{"compound": "AlB₂N₃", "space_group": "P6₃mc, No. 186", "system": "under an applied pressure of 8 GPa", "method": "r²SCAN", "remark": "without LO-TO splitting", "highest zone-center phonon frequency [cm-1]": 1284}
{"compound": "rubidium silver chloride (RbAg₃Cl₆)", "space_group": "Cmmm, No. 65", "method": "PET-MAD-S 1.6 (machine-learned potential)", "remark": "without LO-TO splitting", "highest zone-center phonon frequency [cm-1]": 279}
{"compound": "lead tin zinc sulfide (Pb₃Sn₂ZnS₆)", "space_group": "C2/m, No. 12", "method": "GGA-PBEsol", "remark": "without LO-TO splitting", "highest zone-center phonon frequency [cm-1]": 304}
{"compound": "Fe3Pt2Ni5", "space_group": "P4/mmm", "method": "r²SCAN", "remark": "without LO-TO splitting", "highest zone-center phonon frequency [cm-1]": 283}
{"compound": "thallium lutetium selenide (TlLuSe₂)", "space_group": "R3̄m, No. 166", "method": "r²SCAN+rVV10", "remark": "without LO-TO splitting", "highest zone-center phonon frequency [cm-1]": 172}
{"compound": "CaBaOSe", "space_group": "P6₃mc, No. 186", "system": "constrained to the BaCaOS lattice", "method": "SevenNet-0 (machine-learned potential)", "remark": "without LO-TO splitting", "highest zone-center phonon frequency [cm-1]": 584}
{"compound": "Nb2Cr", "space_group": "I4/mcm", "method": "GGA-PBEsol", "remark": "without LO-TO splitting", "highest zone-center phonon frequency [cm-1]": 241}
{"compound": "ordered Cs₀.₅K₀.₅CaP", "space_group": "P4mm, No. 99", "method": "GGA-PBEsol", "remark": "without LO-TO splitting", "highest zone-center phonon frequency [cm-1]": 248}
{"compound": "zinc nickel gold nitride (ZnNi₂AuN)", "space_group": "P4/mmm, No. 123", "method": "HSE06", "remark": "without LO-TO splitting", "highest zone-center phonon frequency [cm-1]": 602}
{"compound": "ordered Cd₀.₅Hg₀.₅Se₀.₅Te₀.₅", "space_group": "Pm, No. 6", "method": "WC", "remark": "without LO-TO splitting", "highest zone-center phonon frequency [cm-1]": 183}
{"compound": "H₈NC₃Cl", "space_group": "P2₁/c, No. 14", "system": "uniaxial strain ∥ [010]: -1.2%", "method": "GGA-PBEsol", "remark": "without LO-TO splitting", "highest zone-center phonon frequency [cm-1]": 3002}
{"compound": "intermetallic TiFe₂Al", "space_group": "P4/mmm, No. 123", "system": "biaxially strained by -0.75% in the (100) plane", "method": "PET-OMat-S (machine-learned potential)", "remark": "without LO-TO splitting", "highest zone-center phonon frequency [cm-1]": 357}